Simulation summary

r²SCAN+U predicts that ZnFeSn2O6 [P1] has a net magnetization of 0.00 Bohr magnetons per atom.

r²SCAN+rVV10 predicts that BrF5 [P-1, No. 2] has a net magnetization of 0.00 Bohr magnetons per atom.

RPBE predicts that V5Si3 [I4/mcm, No. 140] has a net magnetization of 0.00 Bohr magnetons per atom.

HSE06 gives BaSrMnZn2As2O2 [I4mm, No. 107] a net magnetization of 0.55 Bohr magnetons per atom.

r²SCAN+D4 predicts that Hf3Se2 [P63/mmc, No. 194] has a net magnetization of 0.00 Bohr magnetons per atom.

r2SCAN gives BaCeN2 [P63/mmc, No. 194] a net magnetization of 0.00 Bohr magnetons per atom.

PBE+U gives BaMnF4 [Cmc21] (remark: in its own antiferromagnetic order) a net magnetization of 0.00 Bohr magnetons per atom.

r2SCAN predicts that TmAgSi [P-62m, No. 189] (remark: 4f moments left out) has a net magnetization of 0.00 Bohr magnetons per atom.